Calculated properties

Calculations on GaFeLa2C (P4/mmm) (on the lattice of Sc2FeGaC) with HSE06 yield a DOS near EF (about ±0.2 eV) of 0.578 states/eV per atom, a spin polarization P close to the Fermi level of 13.52 % and a highest spin moment of any atom of 2.102 Bohr magnetons.

With r²SCAN+U, we obtain for SnVO(PO4) (P-1) (at 300 K) a lattice thermal conductivity along the a axis of 2.6 W/mK, a lattice thermal conductivity along [010] of 2.7 W/mK and a lattice part of the thermal conductivity along c of 2.4 W/mK.

With r2SCAN, we obtain for YbBPO5 (P3221) a convex hull distance ΔE_hull of 71 meV per atom, an atomisation energy per atom of 6.03 eV/atom, a density of 5.66 g cm⁻³ and a formation enthalpy with spin-orbit coupling of -2.790 eV/atom.

Calculations on the (001) surface of Ba2Ir3O10 (C2/m) (ending in IrO2 over 2 O) with r2SCAN yield a WF of 6.33 eV.

With r2SCAN, we obtain for RhMg3Ca2 (R-3m) a rigidity modulus of 24.6 GPa, an elastic modulus (E) of 62.5 GPa, a Poisson coefficient of 0.27, a density of 2.98 g cm⁻³, a bulk modulus under hydrostatic loading of 45.9 GPa and a universal anisotropy of 0.31.

Calculations on Ag6CrSiO8 (I41/amd) with r2SCAN yield a plasma energy ħω_p of 0.42 eV, a vF,rms of 1.60 ×10⁵ m/s, a ρ·λ of 498 ×10⁻¹⁶ Ω m², an ωp,min of 0.41 eV, an ωp,max of 0.45 eV and a product of bulk resistivity and mean free path (ρ0λ) along the optimal axis of 442 ×10⁻¹⁶ Ω m².

Calculations on the 193Ir Mössbauer spectrum of Fe4Ir5Zn (P4/mmm) with r2SCAN yield a site-averaged isomer shift δIS (rel. to Ir metal) of -0.12 mm/s.

Calculations on melt-quenched amorphous Te0.51As0.25Ge0.24 with r²SCAN+rVV10 (remark: a learned potential made the glass) yield a density of 5.29 g cm⁻³.